DFT results

With r²SCAN+rVV10, we obtain for NpBrClF in R3m a volume of the conventional unit cell (hexagonal axes) of 294.2 Å³ and a number of atoms in the cell of 12. With r²SCAN+U, we obtain for rhombohedral CdMn₃O₆ in R3̄ a unit-cell volume (hexagonal axes, 60 atoms) of 649.8 Å³. With r2SCAN meta-GGA, we obtain for ScRhZn11 in C2/m a conventional cell volume of 383.8 Å³ and a number of atoms in the cell of 26. With r2SCAN meta-GGA, we obtain for tetragonal Pd₃Pt₄Al in I4/mmm a unit cell volume (Z = 2) of 237.4 Å³. With r2SCAN meta-GGA, we obtain for cubic Ba₂HfTiO₆ in Fm3̄m a unit cell volume of 544.0 Å³, a number of formula units Z of 4 and a volume per atom of 13.60 Å³. With r²SCAN+D4, we obtain for tetragonal Mn2Sb in P4/nmm a volume of the unit cell of 110.5 Å³, a number of atoms in the cell of 6 and a volume per atom of 18.41 Å³. With PET-OMAD-S (machine-learned potential), we obtain for tetragonal KLiO in I4/mmm a unit cell volume (24 atoms) of 467.9 Å³. With r2SCAN meta-GGA, we obtain for orthorhombic Ba₂SrY in Cmmm a cell volume V of 405.1 Å³ and a number of formula units Z of 2. With r²SCAN+rVV10, we obtain for hexagonal Cs₃Ga₃C₁₆ in P6/mmm a unit cell volume of 383.7 Å³, a number of formula units Z of 1 and a volume per atom of 17.44 Å³. With DFT (PBEsol), we obtain for tetragonal VNi₈ in I4/mmm a volume of the unit cell of 189.1 Å³, a number of formula units Z of 2 and a volume per atom of 10.50 Å³. With HSE06 hybrid DFT, we obtain for monoclinic Cu₃AlNi₂O₆ in C2/m a unit cell volume (24 atoms) of 245.4 Å³. With rev-vdW-DF2, we obtain for B2 LuIr in Pm3̄m a volume of the unit cell (2 atoms) of 37.12 Å³ and a volume per atom of 18.56 Å³.